First-principles data

Within r²SCAN+rVV10, an α-ZnAl2S4(110)/cuprite Cu2O(110) stack is found to have an ideal work of separation (W_sep) of 1.08 J/m² and a smallest cross-interface atomic separation of 1.78 Å.